Computed values

Ba8AgAs5 in I-4 by r2SCAN+rVV10 => volume 35 Å³/atom